First-principles data

r²SCAN predicts that CaCO3 in Ama2 has an E − E(Pnma) of 33.52 meV per atom.